Simulation summary

beryllium aluminum carbide BeAl2C2 (P-4m2, tetragonal), carriers: electrons by a model fitted to full electron-phonon transport (PBEsol, on bands fitted to HSE06's) => (S²σ)_max for electrons 33 μW/(cm K²)